{"formula": "Sc4Ag3Au2", "sg": "P-3m1", "xc": "r2SCAN meta-GGA", "V/N [A^3/atom]": 19}
{"formula": "tetragonal TaHfK₂O₆", "sg": "P4/mmm, tetragonal", "case": "P4/mmm-type order, 67% pairs of dissimilar atoms", "xc": "PET-OMAD-S (machine-learned potential)", "V/N [A^3/atom]": 13}